r2SCAN+rVV10 predicts that K₂LaSmSe₄ in No. 10 has an E_f of -2.07 eV atom⁻¹.